First-principles data

WC gives SrLaNS (#160) a directionally averaged hole effective mass (harmonic mean) of 1.110 m_0.
r²SCAN+D3(BJ) predicts that cubic sodium metaniobate (remark: doubtful) has a directionally averaged hole effective mass (harmonic mean) of 1.580 m_0.